DFT results

| Formula | Symmetry | Functional | Remark | Bulk modulus divided by modulus of rigidity | Longitudinal elastic wave velocity (v$_l$) [km/s] | Shear wave velocity [km/s] | Mean sound velocity v$_m$ [km/s] | Debye characteristic temperature [K] | Minimal lattice thermal conductivity (k$_{min}$) [W/mK] |
|---|---|---|---|---|---|---|---|---|---|
| Ga$_4$CoSc$_5$ | P4/mmm | r²SCAN | metallic, and in good metals electrons carry most of the heat | 2.37 | 5.13 | 2.67 | 2.99 | 339 | 0.85 |
| CuSc$_2$Ge | P2$_1$/m | r²SCAN | metallic, and in good metals electrons carry most of the heat | 1.75 | 5.72 | 3.26 | 3.62 | 408 | 0.98 |
| Pd$_3$NiZrHf$_2$As$_4$ | Pm | r²SCAN | metallic, and in good metals electrons carry most of the heat | 2.36 | 4.71 | 2.45 | 2.74 | 314 | 0.79 |
| Mg14ZnMnO16 | P4/mmm | r²SCAN+U | - | 1.35 | 9.19 | 5.61 | 6.20 | 873 | 2.5 |
| La2ZnScS5 | Cmc21 | r²SCAN | metallic, and in good metals electrons carry most of the heat | 1.98 | 5.26 | 2.89 | 3.22 | 344 | 0.79 |
| AlCuGeTe$_4$ | I-4 | r²SCAN+rVV10 | - | 1.66 | 3.60 | 2.08 | 2.31 | 223 | 0.46 |
| Y4RhAl | F-43m | r²SCAN | metallic, and in good metals electrons carry most of the heat | 2.05 | 4.56 | 2.48 | 2.77 | 279 | 0.61 |
| Ti12SnSb3 | Pmmm | r²SCAN | metallic, and in good metals electrons carry most of the heat | 1.91 | 5.75 | 3.19 | 3.55 | 404 | 0.98 |
| Pd$_4$ZrMg$_5$ | P4/mmm | r²SCAN | metallic, and in good metals electrons carry most of the heat | 2.99 | 4.60 | 2.21 | 2.49 | 288 | 0.76 |
| Pt$_2$CoTe$_6$ | P-31m | r²SCAN+rVV10 | metallic, and in good metals electrons carry most of the heat | 1.62 | 3.37 | 1.96 | 2.17 | 224 | 0.49 |
| C$_{17}$H$_{19}$ClN$_2$O$_3$ | C2 | r²SCAN+rVV10 | - | 2.88 | 4.12 | 2.01 | 2.26 | 325 | 1.1 |
| LiO$_8$ | R-3m | r²SCAN+rVV10 | metallic, and in good metals electrons carry most of the heat | 1.65 | 4.42 | 2.56 | 2.84 | 374 | 1.0 |